Computed values

Crystal, Functional, Remark, n-type Schottky barrier height [eV], p-type Schottky barrier height [eV]
ML ZrSe3/ZrSiSe, r²SCAN+rVV10 with HSE06 band edges, "this method failed a lab check: a barrier's change between two contacts, against spectra", 0.402, 0.822
C2/m CuAl(001) on P4/nmm BaHfN2(001), r²SCAN+rVV10 with HSE06 band edges, this method failed a lab check: a barrier's change between two metals on one substrate, 0.0809, 2.06
HfPt3 contact to c-BN (001), r²SCAN with HSE06 band edges, this method failed its lab check, 3.29, 2.49
P63/mmc Ti3SiC2(0001) on Pn-3m Cu2O(111), r²SCAN+rVV10 with HSE06 band edges, this method failed a lab check: a barrier's change between two metals on one substrate, 0.62, 1.33